CdK2P2O6 (C2/m, #12)
functional: r²SCAN
electron density of states mass: 0.69 m_e
effective density of conduction states at 300 K: 1.4e+19 per cm³
distance to the next conduction band: 2.23 eV
hole mass: 1.1 m_e
hole density of states mass: 3.0 m_e
effective density of valence states at 300 K: 1.3e+20 per cm³

BiAgRb2F6 (P2_1/c, #14)
functional: r²SCAN
electron mass (at 14° from [10−1]): 0.77 m_e
electron mass (at 21° from [101]): 0.86 m_e
electron mass (along b): 0.95 m_e

Al8Mn4Tb (I4/mmm, #139)
functional: r²SCAN
mean Bader charge (Tb): 1.42 e
mean Bader charge (Mn): -1.17 e
mean Bader charge (Al): 0.41 e

Sr3LaB24 (Cmmm)
functional: r²SCAN
interband ε2 (3 eV): 5.5
interband ε2 (5 eV): 7.7